First-principles data

PBEsol predicts that the (110) surface of Mg4RhNi in P4/mmm (6.6 Å film) has an E_vac − E_F of 3.96 eV.